Within r2SCAN, Ni2RhCu (space group I4/mmm) is found to have a Vzz at the Cu nucleus of 1.36 ×10²¹ V/m², an electric field gradient asymmetry η at the copper nucleus of 0.00, a size of the Cu NMR quadrupolar coupling CQ of 7.26 MHz and a highest zero-field quadrupole resonance frequency of the Cu nuclei of 3.63 MHz.

MgGa12 (space group Im-3) was studied in r2SCAN, where its Vzz at the Mg nucleus equals 0.00 ×10²¹ V/m², its Vzz at the Ga nucleus equals 1.79 ×10²¹ V/m², its electric field gradient asymmetry η at the gallium nucleus equals 0.40, its size of the Ga NMR quadrupolar coupling CQ equals 7.39 MHz and its highest zero-field quadrupole resonance frequency of the Ga nuclei equals 3.79 MHz.

Within r2SCAN, LaGa2Al6 (space group P4/mmm) is found to have a Vzz at the La nucleus of 6.03 ×10²¹ V/m², an electric field gradient asymmetry η at the lanthanum nucleus of 0.00, a size of the La NMR quadrupolar coupling CQ of 30.0 MHz, a highest zero-field quadrupole resonance frequency of the La nuclei of 6.44 MHz, a Vzz at the Ga nucleus of 2.01 ×10²¹ V/m² and an electric field gradient asymmetry η at the gallium nucleus of 0.00.

Within r2SCAN+U, KFeCr2O8 (space group C2/m) is found to have a Vzz at the Cr nucleus of 0.86 ×10²¹ V/m², an electric field gradient asymmetry η at the chromium nucleus of 0.55, a size of the Cr NMR quadrupolar coupling CQ of 3.13 MHz and a highest zero-field quadrupole resonance frequency of the Cr nuclei of 1.64 MHz.

LiAgThTe3 (space group Cmcm) was studied in r2SCAN+rVV10, where its Vzz at the Li nucleus equals 0.064 ×10²¹ V/m², its electric field gradient asymmetry η at the lithium nucleus equals 0.22, its size of the Li NMR quadrupolar coupling CQ equals 0.062 MHz, its highest zero-field quadrupole resonance frequency of the Li nuclei equals 0.031 MHz, its Vzz at the Ag nucleus equals -0.37 ×10²¹ V/m² and its electric field gradient asymmetry η at the silver nucleus equals 0.73.

AcTc2O8I (space group P-3m1) was studied in r2SCAN, where its Vzz at the Ac nucleus equals 23.2 ×10²¹ V/m², its electric field gradient asymmetry η at the actinium nucleus equals 0.00, its Vzz at the Tc nucleus equals 0.45 ×10²¹ V/m², its electric field gradient asymmetry η at the technetium nucleus equals 0.00, its size of the Tc NMR quadrupolar coupling CQ equals 1.41 MHz and its highest zero-field quadrupole resonance frequency of the Tc nuclei equals 0.235 MHz.

Within r2SCAN, ZnAtO3(OH) (space group Cc) is found to have a Vzz at the Zn nucleus of -5.47 ×10²¹ V/m², an electric field gradient asymmetry η at the zinc nucleus of 0.85, a size of the Zn NMR quadrupolar coupling CQ of 16.1 MHz, a highest zero-field quadrupole resonance frequency of the Zn nuclei of 4.37 MHz, a Vzz at the At nucleus of -69.6 ×10²¹ V/m² and an electric field gradient asymmetry η at the astatine nucleus of 0.65.

Within r2SCAN+rVV10, EuSn2I6 (space group R-3m) is found to have a Vzz at the Eu nucleus of -0.36 ×10²¹ V/m², an electric field gradient asymmetry η at the europium nucleus of 0.00, a size of the Eu NMR quadrupolar coupling CQ of 7.81 MHz, a highest zero-field quadrupole resonance frequency of the Eu nuclei of 2.34 MHz, a Vzz at the Sn nucleus of 0.95 ×10²¹ V/m² and an electric field gradient asymmetry η at the tin nucleus of 0.00.

Within r2SCAN, CrPd9In2 (space group P4/mmm) is found to have a Vzz at the Cr nucleus of 1.11 ×10²¹ V/m², an electric field gradient asymmetry η at the chromium nucleus of 0.00, a size of the Cr NMR quadrupolar coupling CQ of 4.01 MHz, a highest zero-field quadrupole resonance frequency of the Cr nuclei of 2.01 MHz, a Vzz at the In nucleus of 0.26 ×10²¹ V/m² and an electric field gradient asymmetry η at the indium nucleus of 0.00.

KSn2VF8 (space group P-1) was studied in r2SCAN+U+rVV10, where its Vzz at the V nucleus equals -6.23 ×10²¹ V/m², its electric field gradient asymmetry η at the vanadium nucleus equals 0.98, its size of the V NMR quadrupolar coupling CQ equals 7.84 MHz and its highest zero-field quadrupole resonance frequency of the V nuclei equals 1.51 MHz.

Ag2UO2(SeO3)2 (space group P21/c) was studied in r2SCAN, where its Vzz at the U nucleus equals 93.6 ×10²¹ V/m² and its electric field gradient asymmetry η at the uranium nucleus equals 0.15.

CeSe4Cl6 (space group P-1) was studied in r2SCAN+rVV10, where its Vzz at the Ce nucleus equals -8.13 ×10²¹ V/m² and its electric field gradient asymmetry η at the cerium nucleus equals 0.20.